Crystal  Symmetry  Theory  Bulk modulus K [GPa]
DyGa3  R-3m  DFT (r2SCAN)  78
Ca2AuGa3  Cm  DFT (r2SCAN)  63
Sr2Cu2ZrS5  C2/m  DFT (r2SCAN)  63
LaCuZr2N4  Cmcm  DFT (r2SCAN)  198
Y6GaS5  C2/m  DFT (r2SCAN)  87
Nb2H  C2/m  DFT (PBEsol)  196
AgAuSnO2  C2/c  DFT (PBEsol)  65
La2Ti2O7  C2/m  DFT (r2SCAN)  93
MgPt5Zn4  P4/mmm  DFT (r2SCAN)  184
Y2S3  Ia-3  r2SCAN+rVV10  70
CaPtInGa  C2/m  DFT (r2SCAN)  72
Y4Ir3Ge  Pmm2  DFT (r2SCAN)  105
chalcopyrite CdSnAs2  I-42d  DFT (r2SCAN)  55
BaCa4Te5  C2/m  PET-OMat-S (machine-learned potential)  35
BaCa5Mg6  Cmmm  DFT (r2SCAN)  24
AlCr12Rh7O48  R3  r2SCAN+U  35